[GGA-PBEsol] C14 ScMn2 (P63/mmc, no. 194): volume of the unit cell (12 atoms) = 160.4 Å³, volume per atom = 13.37 Å³
[LDA] titania(B): cell volume V (Z = 8) = 278.0 Å³
[r²SCAN] NaPd3Si2 (sodium palladium silicide) (P6/mmm, no. 191): volume of the conventional unit cell (Z = 1) = 100.6 Å³, volume per atom = 16.76 Å³
[GGA-PBEsol] BaTa2As2O11 (R-3m, no. 166): conventional cell volume (hexagonal axes) = 742.4 Å³, number of formula units Z = 3, volume per atom = 15.47 Å³
[r²SCAN] YNiRh2B (yttrium nickel rhodium boride) (P4/mmm, no. 123): unit cell volume = 69.40 Å³, number of formula units Z = 1, volume per atom = 13.88 Å³
[r²SCAN] intermetallic CaRuZn3 (Cmcm, no. 63): unit cell volume = 353.2 Å³, number of atoms in the cell = 20, volume per atom = 17.66 Å³
[r²SCAN] Al6O (aluminum oxide) (R-3m, no. 166): unit cell volume (hexagonal axes, Z = 6) = 901.3 Å³
[r2SCAN+U+rVV10] K3CrF6 (potassium chromium fluoride) (Fm-3m, no. 225): conventional cell volume = 651.2 Å³, number of formula units Z = 4, volume per atom = 16.28 Å³
[r2SCAN+U] BaMnCrO6 (barium manganese chromium oxide) (Pc, no. 7): cell volume (Z = 8) = 1017 Å³
[r2SCAN+SOC] IrRuRh3Pt2 (Cm): volume of the conventional unit cell = 198.6 Å³, number of formula units Z = 2
[r²SCAN] Co5B2As (I4/mcm, no. 140): volume of the conventional unit cell = 310.1 Å³, number of formula units Z = 4
[r²SCAN] intermetallic Co3Ni3Rh2 (Pmmn, no. 59): cell volume V = 185.3 Å³, number of atoms in the cell = 16
[PET-MAD-S 1.6 (machine-learned potential)] KNa2Ga3Te6 (potassium sodium gallium telluride) (C2/m, no. 12): unit cell volume = 692.9 Å³, number of formula units Z = 2, volume per atom = 28.87 Å³
[r²SCAN] GeNb6O16 (P-1, no. 2): conventional cell volume (Z = 2) = 566.7 Å³
[BLYP] rock salt sodium fluoride: cell volume = 106.1 Å³, number of formula units Z = 4, volume per atom = 13.27 Å³
[EAM (force field)] intermetallic Pt5Pd3 (R-3m, no. 166): unit-cell volume (hexagonal axes) = 355.4 Å³, number of formula units Z = 3